Calculated properties

tetragonal Ca₂NiRh₄Sb₃ [P4̄m2]
functional: r²SCAN
energy above the convex hull: 62 meV/atom
energy of cohesion: 4.47 eV per atom
total DOS at the Fermi energy: 0.60 per eV per atom
unrenormalized Sommerfeld coefficient γ0: 14.2 mJ/(mol K²)
ρ_calc: 7.66 g/cm^3
ΔHf (incl. SOC): -0.639 eV per atom

tetragonal La₅Sn₂Sb [I4/mcm]
functional: r²SCAN
energy above the convex hull: 40 meV/atom
energy of cohesion: 4.50 eV per atom
total DOS at the Fermi energy: 0.68 per eV per atom
unrenormalized Sommerfeld coefficient γ0: 12.80 mJ/(mol K²)
ρ_calc: 6.53 g/cm^3
ΔHf (incl. SOC): -0.917 eV per atom

tetragonal Ca₃YZn₄ [P4/mmm]
functional: r2SCAN, quasi-harmonic to first order, at constant pressure, with the electrons' part, if any
heat capacity at constant pressure at 300 K (r2SCAN): 200.8 J/(mol K)

B19′ NiTi
functional: PBEsol+DMFT
γ: 3.680 mJ/(mol K²)

orthorhombic MgNiAl₂ [Cmcm]
functional: r²SCAN
wavenumber of the lowest-lying optical phonon at the Brillouin zone centre (negative if imaginary): 137.8 cm^-1
average linear CTE at 300 K: 12.65 ×10⁻⁶ K⁻¹
mean Gruneisen parameter ⟨γ⟩ (300 K): 1.488
CP(T = 300 K): 91.96 J/(mol K)
absolute entropy at 298.15 K: 100.96 J/(mol K)

orthorhombic Y₄Co₃Zn [Pmm2]
functional: PBEsol+DMFT
γ: 38.336 mJ/(mol K²)

LaCuSe2 [C2/m]
functional: PBEsol
wavenumber of the lowest-lying optical phonon at the Brillouin zone centre (negative if imaginary): 60.42 cm^-1
average linear CTE at 300 K: 11.59 ×10⁻⁶ K⁻¹
mean Gruneisen parameter ⟨γ⟩ (300 K): 1.188
CP(T = 300 K): 97.52 J/(mol K)
absolute entropy at 298.15 K: 158.60 J/(mol K)

Co3Al5 [Cmmm]
functional: PBEsol+DMFT
γ: 15.168 mJ/(mol K²)

cubic Co₂GeS₄ [Fd3̄m]
functional: r²SCAN
Cv (T = 50 K): 25.9 J/(mol K)
Cv (T = 100 K): 81.9 J/(mol K)
Cv (T = 200 K): 139.3 J/(mol K)
Cv (T = 298 K): 156.8 J/(mol K)
Cv (T = 600 K): 170.1 J/(mol K)
Cv (T = 1000 K): 172.9 J/(mol K)

tetragonal La₄Co₃RuSi₄ [P4̄m2]
functional: r²SCAN
energy above the convex hull: 6 meV/atom
energy of cohesion: 5.26 eV per atom
total DOS at the Fermi energy: 0.36 per eV per atom
unrenormalized Sommerfeld coefficient γ0: 10.1 mJ/(mol K²)
ρ_calc: 6.38 g/cm^3

tetragonal CaLa₂Ir₂ [P4/mbm]
functional: r²SCAN
energy above the convex hull: 55 meV/atom
energy of cohesion: 5.44 eV per atom
total DOS at the Fermi energy: 0.36 per eV per atom
unrenormalized Sommerfeld coefficient γ0: 4.20 mJ/(mol K²)
ρ_calc: 9.26 g/cm^3
ΔHf (incl. SOC): -0.564 eV per atom

tetragonal Y₅P₄S [I4/m]
functional: r²SCAN
energy above the convex hull: 0.0 meV/atom
energy of cohesion: 5.72 eV per atom
total DOS at the Fermi energy: 0.18 per eV per atom
unrenormalized Sommerfeld coefficient γ0: 4.2 mJ/(mol K²)
ρ_calc: 4.42 g/cm^3

MnTi3(PO4)6 [R3]
functional: r2SCAN+U
energy above the convex hull: 74 meV/atom
total DOS at the Fermi energy: 0.25 per eV per atom
unrenormalized Sommerfeld coefficient γ0: 20.4 mJ/(mol K²)
ρ_calc: 2.87 g/cm^3

tetragonal ScZr₃Sn₂ [P4̄m2]
functional: r²SCAN
energy above the convex hull: 69 meV/atom
energy of cohesion: 5.13 eV per atom
total DOS at the Fermi energy: 0.50 per eV per atom
unrenormalized Sommerfeld coefficient γ0: 7.14 mJ/(mol K²)
ρ_calc: 6.65 g/cm^3
ΔHf (incl. SOC): -0.528 eV per atom

orthorhombic MnPuO₄ [Cmmm]
functional: r2SCAN+U
energy above the convex hull: 152 meV/atom
total DOS at the Fermi energy: 0.39 per eV per atom
unrenormalized Sommerfeld coefficient γ0: 5.52 mJ/(mol K²)
ρ_calc: 8.14 g/cm^3
ΔHf (incl. SOC): -2.670 eV per atom

PdCuAsO [P4/nmm]
functional: PBEsol+DMFT
γ: 11.092 mJ/(mol K²)

HfGe [Fm-3m]
functional: r²SCAN
mean atomic volume Vat (T = 300 K): 20.02 Å^3/atom
density at 300 K: 10.41 g/cm^3
bulk modulus without zero-point or thermal effects: 122 GPa
bulk modulus K at T = 0 K: 121 GPa
bulk modulus K at T = 300 K: 119 GPa
Cp(300 K): 48.0 J/(mol K)

orthorhombic Sr₃AsN [Pnma]
functional: r2SCAN+rVV10
vibrational contribution to the entropy at 50 K: 27.0 J/(mol K)
vibrational contribution to the entropy at 100 K: 73.0 J/(mol K)
vibrational contribution to the entropy at 200 K: 141.0 J/(mol K)
vibrational contribution to the entropy at 298 K: 186.0 J/(mol K)
vibrational contribution to the entropy at 600 K: 270.5 J/(mol K)
vibrational contribution to the entropy at 1000 K: 333.5 J/(mol K)

rhombohedral VW₄ [R3̄m]
functional: PBEsol+DMFT
γ: 5.290 mJ/(mol K²)

tetragonal NaTcRhP₂ [I4̄m2]
functional: r²SCAN
energy above the convex hull: 0.0 meV/atom
energy of cohesion: 4.64 eV per atom
total DOS at the Fermi energy: 0.54 per eV per atom
unrenormalized Sommerfeld coefficient γ0: 6.35 mJ/(mol K²)
ρ_calc: 6.05 g/cm^3

rhombohedral Ba₂LaTaO₆ [R3̄]
functional: r²SCAN
Cv (T = 50 K): 64 J/(mol K)
Cv (T = 100 K): 123 J/(mol K)
Cv (T = 200 K): 184 J/(mol K)
Cv (T = 298 K): 212 J/(mol K)
Cv (T = 600 K): 238 J/(mol K)
Cv (T = 1000 K): 245 J/(mol K)

monoclinic Ba₃Mn₂V₄O₁₄F₂ [C2/m]
functional: r2SCAN+U
vibrational contribution to the entropy at 50 K: 52 J/(mol K)
vibrational contribution to the entropy at 100 K: 172 J/(mol K)
vibrational contribution to the entropy at 200 K: 400 J/(mol K)
vibrational contribution to the entropy at 298 K: 578 J/(mol K)
vibrational contribution to the entropy at 600 K: 950 J/(mol K)
vibrational contribution to the entropy at 1000 K: 1252 J/(mol K)

monoclinic MnPtAsO₆ [C2/c]
functional: r2SCAN+U
vibrational contribution to the entropy at 50 K: 6.3 J/(mol K)
vibrational contribution to the entropy at 100 K: 27.9 J/(mol K)
vibrational contribution to the entropy at 200 K: 85.5 J/(mol K)
vibrational contribution to the entropy at 298 K: 141.3 J/(mol K)
vibrational contribution to the entropy at 600 K: 270.9 J/(mol K)
vibrational contribution to the entropy at 1000 K: 378.9 J/(mol K)

tetragonal LaCuZnSi₂ [I4̄m2]
functional: r²SCAN
energy above the convex hull: 0.0 meV/atom
energy of cohesion: 4.29 eV per atom
total DOS at the Fermi energy: 0.22 per eV per atom
unrenormalized Sommerfeld coefficient γ0: 2.65 mJ/(mol K²)
ρ_calc: 6.08 g/cm^3

triclinic GaSe₂ [P1]
functional: r2SCAN+rVV10
vibrational contribution to the entropy at 50 K: 17.4 J/(mol K)
vibrational contribution to the entropy at 100 K: 43.8 J/(mol K)
vibrational contribution to the entropy at 200 K: 84.9 J/(mol K)
vibrational contribution to the entropy at 298 K: 112.5 J/(mol K)
vibrational contribution to the entropy at 600 K: 163.2 J/(mol K)
vibrational contribution to the entropy at 1000 K: 201.0 J/(mol K)

tetragonal Y₃Mg [P4/mmm]
functional: r²SCAN
energy above the convex hull: 31 meV/atom
energy of cohesion: 3.54 eV per atom
total DOS at the Fermi energy: 0.99 per eV per atom
unrenormalized Sommerfeld coefficient γ0: 9.32 mJ/(mol K²)
ρ_calc: 3.92 g/cm^3

Fe4RuAl5 [P4/mmm]
functional: r²SCAN
energy above the convex hull: 80 meV/atom
energy of cohesion: 4.61 eV per atom
total DOS at the Fermi energy: 0.35 per eV per atom
unrenormalized Sommerfeld coefficient γ0: 8.2 mJ/(mol K²)
ρ_calc: 6.00 g/cm^3

ScO [P63/m]
functional: r²SCAN
energy above the convex hull: 115 meV/atom
energy of cohesion: 6.53 eV per atom
total DOS at the Fermi energy: 0.15 per eV per atom
unrenormalized Sommerfeld coefficient γ0: 0.68 mJ/(mol K²)
ρ_calc: 3.09 g/cm^3

HfV2Fe9 [R-3m]
functional: r²SCAN
energy above the convex hull: 119 meV/atom
energy of cohesion: 4.83 eV per atom
total DOS at the Fermi energy: 0.48 per eV per atom
unrenormalized Sommerfeld coefficient γ0: 13.6 mJ/(mol K²)
ρ_calc: 8.21 g/cm^3
ΔHf (incl. SOC): -0.026 eV per atom

melt-quenched amorphous (TiO₂)₀.₅₅₆(Al₂O₃)₀.₁₁₁(TeO₂)₀.₃₃₃
functional: r2SCAN+rVV10
remark: a learned potential made the glass
lattice vibrational entropy at 300 K: 2.23 k_B per atom
phonon zero-point energy: 73.9 meV/atom

monoclinic Ba₂Si₃O₈ [P2₁/c]
functional: r²SCAN
Cv (T = 50 K): 52 J/(mol K)
Cv (T = 100 K): 105 J/(mol K)
Cv (T = 200 K): 177 J/(mol K)
Cv (T = 298 K): 220 J/(mol K)
Cv (T = 600 K): 283 J/(mol K)
Cv (T = 1000 K): 308 J/(mol K)
lab value: heat capacity 53.68 cal/(mol K) (298 K)

tetragonal TiPd₁₄Ag [P4/mmm]
functional: r²SCAN
energy above the convex hull: 21 meV/atom
energy of cohesion: 4.25 eV per atom
total DOS at the Fermi energy: 1.04 per eV per atom
unrenormalized Sommerfeld coefficient γ0: 39.4 mJ/(mol K²)
ρ_calc: 11.37 g/cm^3